Rb₃Y₂InS₆ (C2/m, monoclinic) / r2SCAN+rVV10 shifted to the HSE06 gap / refractive index along c* at a wavelength of 589 nm: 2.22 / n_a(589 nm): 2.37 / refractive index n_b at 589 nm: 2.37
Sr₄SnTe₅ (I4, tetragonal) / r2SCAN+rVV10 shifted to the HSE06 gap / real part of the refractive index at 589 nm with the electric field perpendicular to c: 2.95 / refractive index n_c at 589 nm: 4.13
RbKPtSe₂ (Imm2, orthorhombic) / r2SCAN+rVV10 shifted to the HSE06 gap / n_a(589 nm): 2.95 / refractive index n_b at 589 nm: 2.56 / refractive index n_c at 589 nm: 2.08
Ca₃HfZr₂N₆ (C2/m, monoclinic) / r2SCAN shifted to the HSE06 gap / n(589 nm) at 34° from c: 3.28 / refractive index n_b at 589 nm: 3.49 / n(589 nm) at 49° from the a axis: 3.50
C₇H₈BrNO₂S (P2₁/c, monoclinic) / r2SCAN+rVV10 shifted to the HSE06 gap / n(589 nm) at 23° from c: 1.64 / refractive index n_b at 589 nm: 1.81 / n(589 nm) at 30° from the a axis: 1.92
weberite Pb₂Sb₂O₇ (Ima2, orthorhombic) / r2SCAN shifted to the HSE06 gap / n_a(589 nm): 2.23 / refractive index n_b at 589 nm: 2.26 / refractive index n_c at 589 nm: 2.23
Fe3Ge2O8 (P21/c) / r2SCAN+U shifted to the HSE06 gap / n(589 nm) at 23° from c: 1.78 / refractive index n_b at 589 nm: 2.11 / n(589 nm) at 51° from the a axis: 2.17
AuCr₃O₈ (C2/m, monoclinic) / r2SCAN+U shifted to the HSE06 gap / n(589 nm) at 32° from c: 2.50 / refractive index at 589 nm nearly normal to the ac plane: 2.63 / n(589 nm) at 42° from the a axis: 3.26